When AgYS2 [Imma] is calculated with r2SCAN, the effective electron mass in the c direction is 0.25 mₑ, the effective electron mass in the b direction is 0.33 mₑ and the effective electron mass in the a direction is 0.36 mₑ.
We ran r2SCAN+rVV10 on β-HgAg2I4 and found that its one-dimensional rms displacement of Ag atoms at 0 K is 0.061 Å, its one-dimensional rms displacement of Hg atoms at 0 K is 0.050 Å and its one-dimensional rms displacement of I atoms at 0 K is 0.050 Å.
We ran HSE06 on AgBaSb [I41md] and found that its calculated bandgap energy is 0.70 eV.
When Ga2AlP3 [F222] is calculated with PBEsol, the D(E) averaged from about 0.2 eV below to about 0.2 eV above E_F is 0.324 states/eV per atom.
We ran r2SCAN on Pd2Ga [Pnma] and found that its imaginary part of the interband dielectric function at 3 eV is 10 and its imaginary part of the interband dielectric function at 5 eV is 6.3.
We ran r2SCAN+rVV10 on AlN [F-43m] and found that its crystal density is 3.27 g/cm^3, its E_compound − E_competing phases is 25 meV per atom and its E_coh is 5.92 eV atom⁻¹. In experiments on AlN (P63mc), the cohesive energy is 1113 kJ/mol (heats of formation). In experiments on AlN (hexagonal, P63mc), the density is 3.26 g/cm³ (theoretical).
We ran r2SCAN on Y2NiZnC [P4/mmm] and found that its unscreened Drude plasma energy is 4.05 eV, its lowest unscreened intraband plasma energy over electric-field directions is 3.83 eV, its energy of the lowest plasmon mode is 14.02 eV, its total solar absorptance of an opaque surface is 44 %, its luminous transmittance T_lum for a 10 nm thin film is 30 % and its hyperbolic spectral bandwidth Δ(ħω) is 0.00 eV.
We ran r2SCAN+rVV10 shifted to the HSE06 gap on Ba2Ca3Sb4 [P21/c] and found that its calculated offset of the absorption onset above the band gap is 0.15 eV, its threshold energy for direct absorption of 10 per micrometer is 1.54 eV, its direct absorption coefficient at 589 nm is 32 per μm and its limiting efficiency of a 0.5-micrometre-thick solar cell based on the direct absorption spectrum is 27.5 %.
When a Ba_Rb center in DyRbS2 [R-3m] is calculated with r2SCAN+rVV10 with HSE06 band edges (remark: 4f levels left out), the ε(+/0) − E_v is 3.13 eV and the E_c − ε(+/0) is 0.06 eV.
When BiHgBaK [F-43m] is calculated with PET-MAD-S 1.6 (machine-learned potential), the atomic volume is 37.7 Å³/atom.
We ran r2SCAN on SnMgBa2 [Fm-3m] and found that its average QTAIM charge of Ba is 1.08 e, its average QTAIM charge of Mg is -0.32 e and its average QTAIM charge of Sn is -1.85 e.
When Nb4W2Si3Ge [Amm2] is calculated with LDA, the heat of formation is -0.46 eV atom⁻¹.